Calculated properties

CrMo₂C₂ [R3̄m] was studied in DFT (r2SCAN) (remark: another spin order may be lower), where its net magnetic moment equals 2.04 μB per formula unit. Within DFT (r2SCAN), W6O17 [P2/m] is found to have a net magnetic moment of 0.00 μB per formula unit. Within DFT (r2SCAN), Y₂Al₃ [Fdd2] is found to have a net magnetic moment of 0.18 μB per formula unit. PmCu₃ [P6₃/mmc] was studied in DFT (r2SCAN) (remark: 4f moments left out), where its net magnetic moment equals 0.00 μB per formula unit. LiMnO₂ [Pmmn] was studied in LDA+U, where its net magnetic moment equals 0.00 μB per formula unit. Within r2SCAN+U+rVV10, FeSbO₂Cl [P1] is found to have a net magnetic moment of 0.00 μB per formula unit. Within r2SCAN+U, MgNiF₅ [P1̄] is found to have a net magnetic moment of 1.00 μB per formula unit. Within DFT-PBEsol, WV₃O₈ [P2/m] (remark: another spin order may be lower) is found to have a net magnetic moment of 4.09 μB per formula unit. Within DFT (r2SCAN), Y₂Ir₉B₆ [P6/mmm] is found to have a net magnetic moment of 0.00 μB per formula unit. CrFe₄Rh [F4̄3m] was studied in DFT (r2SCAN), where its net magnetic moment equals 7.66 μB per formula unit. CuPd₂Br₂Cl₄ [P1̄] was studied in r2SCAN+rVV10, where its net magnetic moment equals 0.00 μB per formula unit. Within DFT (r2SCAN), Pt₄NiAl₄Co [Amm2] (remark: another spin order may be lower) is found to have a net magnetic moment of 1.75 μB per formula unit.